Computed values

According to r2SCAN+rVV10 with HSE06 band edges, monolayer α-In2Se3 (tetrahedral In down) on Cu(110) (remark: this method failed a lab check: a barrier's change between two contacts, against spectra) has a Schottky barrier to the conduction band of 0.183 eV and a Schottky barrier to the valence band of 1.36 eV.

According to r2SCAN+rVV10 with HSE06 band edges, Ga₂AsP(100) [P-4m2] [zincblende (110)] with a TaB₂(0001) [P6/mmm] overlayer (remark: this method failed a lab check: a barrier's change between two metals on one substrate) has a Schottky barrier to the conduction band of 0.78 eV and a Schottky barrier to the valence band of 0.98 eV.

According to r2SCAN with hybrid band edges, amorphous SiTiO4 on 3C-SiC (remark: a learned potential made the glass; this method failed its lab check) has a ΔE_c (SiTiO₄ relative to 3C-SiC) of 1.891 eV and a ΔE_v (barrier for holes) of 2.466 eV.

According to r2SCAN with HSE06 band edges, a TaB/AlGaN₂(0001) Schottky contact (remark: this method failed its lab check) has a Schottky barrier to the conduction band of 2.00 eV and a Schottky barrier to the valence band of 2.18 eV.

At the r2SCAN+rVV10 with HSE06 band edges level, R-3m SrSn2As2(0001) on Pnma SrTa2O6(101) (remark: this method failed a lab check: a barrier's change between two metals on one substrate) shows a Schottky barrier to the conduction band of 0.94 eV and a Schottky barrier to the valence band of 3.86 eV.

According to r2SCAN with HSE06 band edges, a ScAg/ZnO(10-10) Schottky contact (remark: this method failed its lab check) has a Schottky barrier to the conduction band of -0.19 eV and a Schottky barrier to the valence band of 2.69 eV.

According to r2SCAN+rVV10 with HSE06 band edges, CdSe(11-20) [P6₃mc] with an Ag(111) [Fm-3m] overlayer, lattice match 3 (remark: this method failed a lab check: a barrier's change between two metals on one substrate) has a Schottky barrier to the conduction band of 0.180 eV and a Schottky barrier to the valence band of 1.28 eV. Experimentally, Ag on CdSe has a Schottky barrier for electrons of 0.43 eV (300 K, n-type).

At the r2SCAN with HSE06 band edges level, La2Sb on GaN(10-10) (remark: this method failed its lab check) shows a Schottky barrier to the conduction band of 0.84 eV and a Schottky barrier to the valence band of 2.31 eV.

At the r2SCAN+rVV10 with HSE06 band edges level, CuNbO₃(110) [C2/m] with a WN(10-10) [P-6m2] overlayer (remark: this method failed a lab check: a barrier's change between two metals on one substrate) shows a Schottky barrier to the conduction band of 0.44 eV and a Schottky barrier to the valence band of 1.80 eV.

At the r2SCAN with HSE06 band edges level, a Rh/SiGe(001) Schottky contact shows a Schottky barrier to the conduction band of 0.743 eV and a Schottky barrier to the valence band of 0.291 eV.

According to r2SCAN+rVV10 with HSE06 band edges, Fm-3m TiN(100) on I4/mmm Ba4As2O(001) (remark: this method failed a lab check: a barrier's change between two metals on one substrate) has a Schottky barrier to the conduction band of -0.19 eV and a Schottky barrier to the valence band of 1.32 eV.

At the r2SCAN+rVV10 with HSE06 band edges level, GaP(110) [F-43m] with a NiSi₂(110) [Fm-3m] overlayer (remark: this method failed a lab check: a barrier's change between two metals on one substrate) shows a Schottky barrier to the conduction band of 1.05 eV and a Schottky barrier to the valence band of 1.16 eV.

At the r2SCAN+rVV10 with HSE06 band edges level, As₂Se₃(010) [P2₁/c] with a V₃B₄(001) [Immm] overlayer (remark: this method failed a lab check: a barrier's change between two metals on one substrate) shows a Schottky barrier to the conduction band of 1.15 eV and a Schottky barrier to the valence band of 0.81 eV.

According to r2SCAN with HSE06 band edges, a HfSi₂/SiGe(110) Schottky contact has a Schottky barrier to the conduction band of 0.589 eV and a Schottky barrier to the valence band of 0.445 eV.

At the r2SCAN+rVV10 with HSE06 band edges level, SiGe(110) [F-43m] with a ScB₂(10-11) [P6/mmm] overlayer (remark: this method failed a lab check: a barrier's change between two metals on one substrate) shows a Schottky barrier to the conduction band of 0.72 eV and a Schottky barrier to the valence band of 0.29 eV.

At the r2SCAN+rVV10 with HSE06 band edges level, BaWO₄(001) [I4₁/a] with a VNi₃(101) [I4/mmm] overlayer, lattice match 3 (remark: this method failed a lab check: a barrier's change between two metals on one substrate) shows a Schottky barrier to the conduction band of 1.47 eV and a Schottky barrier to the valence band of 4.75 eV.

At the r2SCAN with HSE06 band edges level, an AuIn₂/H-terminated diamond(111) Schottky contact (remark: this method failed its lab check) shows a Schottky barrier to the conduction band of 4.78 eV and a Schottky barrier to the valence band of 0.52 eV.

At the r2SCAN with hybrid band edges level, the GeₓHf₁₋ₓO₂ (x = 0.8)/GaN interface (remark: a learned potential made the glass; this method failed a lab check: barrier for electrons) shows a ΔE_c (Ge₀.₈Hf₀.₂O₂ relative to GaN) of 1.629 eV.

At the r2SCAN+rVV10 with HSE06 band edges level, KDyS₂(10-14) [R-3m] with a Fe(110) [Im-3m] overlayer (remark: this method failed a lab check: a barrier's change between two metals on one substrate; 4f levels left out) shows a Schottky barrier to the conduction band of 0.64 eV and a Schottky barrier to the valence band of 2.52 eV.

According to r2SCAN+rVV10 with HSE06 band edges, Im-3m W(100) on P63mc ZnO(10-10) (remark: this method failed a lab check: a barrier's change between two metals on one substrate) has a Schottky barrier to the conduction band of -0.11 eV and a Schottky barrier to the valence band of 2.63 eV. When W on ZnO is measured, the Schottky barrier for electrons is 0.49 eV ((0001) face, UV ozone cleaned, air exposed; ideality factor 3.2, I-V).

At the r2SCAN+rVV10 with HSE06 band edges level, Fm-3m YH2(110) on Pmc21 InGaN2(100) [wurtzite (11-20)] (remark: this method failed a lab check: a barrier's change between two metals on one substrate) shows a Schottky barrier to the conduction band of -0.30 eV and a Schottky barrier to the valence band of 1.90 eV.

At the r2SCAN+rVV10 with HSE06 band edges level, MgPdF₆(11-20) [R-3] with a TaP(001) [I4₁md] overlayer (remark: this method failed a lab check: a barrier's change between two metals on one substrate) shows a Schottky barrier to the conduction band of 0.82 eV and a Schottky barrier to the valence band of 3.42 eV.

At the r2SCAN with HSE06 band edges level, a V/Ge(110) Schottky contact (remark: this method failed a lab check: a barrier's change between two contacts on one III–V crystal; this method failed a lab check: a barrier's change between two nitrides or other such compounds on Si or Ge) shows a Schottky barrier to the conduction band of 0.58 eV and a Schottky barrier to the valence band of 0.07 eV.

At the r2SCAN with HSE06 band edges level, Cr3Si on Si(111), with segregated Mg (remark: this method failed its lab check) shows a Schottky barrier to the conduction band of 0.30 eV and a Schottky barrier to the valence band of 0.82 eV.